Calculated properties

1. NaPbF5 (C2/c): DFT (r2SCAN) average Na Bader charge 0.92 e, average Pb Bader charge 2.52 e, average F Bader charge -0.69 e
2. ThPa2O6 (No. 164): DFT (r2SCAN) average Th Bader charge 2.73 e, average Pa Bader charge 2.71 e, average O Bader charge -1.36 e
3. Ba2EuPaO6 (P21/c): DFT (r2SCAN) average Ba Bader charge 1.57 e, average Eu Bader charge 2.06 e, average Pa Bader charge 2.88 e, average O Bader charge -1.35 e
4. LaFe2Ga3 (No. 63): DFT (r2SCAN) average La Bader charge 1.41 e, average Fe Bader charge -0.10 e, average Ga Bader charge -0.41 e
5. CsGdMgSe3 (No. 63): r2SCAN+rVV10 average Cs Bader charge 0.81 e, average Gd Bader charge 1.86 e, average Mg Bader charge 1.63 e, average Se Bader charge -1.44 e
6. Ta6VPt (No. 200): DFT (r2SCAN) average Ta Bader charge 0.32 e, average V Bader charge 0.29 e, average Pt Bader charge -2.22 e
7. Rb2MgNpS4 (No. 10): r2SCAN+rVV10 average Rb Bader charge 0.79 e, average Mg Bader charge 1.71 e, average Np Bader charge 2.05 e, average S Bader charge -1.34 e
8. K2NaErBr6 (No. 14): r2SCAN+rVV10 average K Bader charge 0.86 e, average Na Bader charge 0.88 e, average Er Bader charge 2.04 e, average Br Bader charge -0.77 e
9. Zr4O5N2 (No. 1): DFT (r2SCAN) average Zr Bader charge 2.58 e, average O Bader charge -1.37 e, average N Bader charge -1.75 e
10. NiRhPtGe (Fmmm): DFT (r2SCAN) average Ni Bader charge 0.22 e, average Rh Bader charge -0.19 e, average Pt Bader charge -0.63 e, average Ge Bader charge 0.59 e
11. Hf4C2Te (No. 166): DFT (r2SCAN) average Hf Bader charge 1.42 e, average C Bader charge -2.29 e, average Te Bader charge -1.09 e
12. Ti3Si (No. 82): DFT (r2SCAN) average Ti Bader charge 0.74 e, average Si Bader charge -2.23 e
13. HfTaNb2 (No. 225): DFT (r2SCAN) average Hf Bader charge 0.76 e, average Ta Bader charge -0.39 e, average Nb Bader charge -0.18 e
14. ordered Rb0.25K0.75ZnCl3 (No. 155): r2SCAN+rVV10 average Rb Bader charge 0.90 e, average K Bader charge 0.87 e, average Zn Bader charge 1.16 e, average Cl Bader charge -0.68 e
15. La2Pt5Si (Imm2): DFT (r2SCAN) average La Bader charge 1.73 e, average Pt Bader charge -1.04 e, average Si Bader charge 1.71 e
16. Nb6MoRh (No. 200): DFT (r2SCAN) average Nb Bader charge 0.47 e, average Mo Bader charge -1.05 e, average Rh Bader charge -1.79 e
17. C24H32N6NiO12 (No. 2): r2SCAN+rVV10 average N Bader charge -1.28 e, average H Bader charge 0.20 e, average Ni Bader charge 1.27 e, average C Bader charge 0.63 e, average O Bader charge -1.26 e
18. SrPd4O8 (No. 166): DFT (r2SCAN) average Sr Bader charge 1.69 e, average Pd Bader charge 1.36 e, average O Bader charge -0.89 e
19. La3InS6 (No. 18): DFT (r2SCAN) average La Bader charge 1.93 e, average In Bader charge 1.41 e, average S Bader charge -1.20 e
20. BaRh5As2 (No. 71): DFT (r2SCAN) average Ba Bader charge 1.25 e, average Rh Bader charge -0.26 e, average As Bader charge 0.01 e
21. La2Os2Ge2C (C2/m): DFT (r2SCAN) average La Bader charge 1.56 e, average Os Bader charge -0.57 e, average Ge Bader charge -0.43 e, average C Bader charge -1.13 e
22. C4H10N2O2 (No. 62): r2SCAN+rVV10 average C Bader charge 0.74 e, average H Bader charge 0.24 e, average O Bader charge -1.29 e, average N Bader charge -1.39 e
23. Cs2MgU2S6 (C2/m): r2SCAN+rVV10 average Cs Bader charge 0.82 e, average Mg Bader charge 1.71 e, average U Bader charge 2.10 e, average S Bader charge -1.26 e
24. ScVAs (Pnma): DFT (r2SCAN) average Sc Bader charge 1.45 e, average V Bader charge 0.40 e, average As Bader charge -1.86 e